compound	space group	case	theory	remark	κ_ph [W m⁻¹ K⁻¹]	isotopically pure lattice thermal conductivity [W m⁻¹ K⁻¹]	κ_ph with boundary scattering for 100 nm grains [W m⁻¹ K⁻¹]	lattice thermal diffusivity α_L [mm²/s]	C_V per unit volume [MJ/(m³ K)]	heat-capacity-weighted anharmonic linewidth (% of frequency)
CdSnAsP	R3m	600 K	r²SCAN+rVV10	metallic, and in good metals electrons carry most of the heat; the lattice part leaves out scattering by electrons, so may be too high	4.1	4.1	2.4	2.7	1.52	3.1
MnPdTeO6	P-31c	300 K	r²SCAN+U	-	13	13	7.6	4.9	2.61	0.79